{"formula": "Zn0.125Cd0.875S0.875Te0.125/InAs0.125P0.875 on InP(110)", "xc": "HSE06 with spin–orbit coupling", "remark": "this method failed a lab check: barrier for electrons", "CBM of InAs0.125P0.875 relative to Zn0.125Cd0.875S0.875Te0.125 [eV]": 0.124}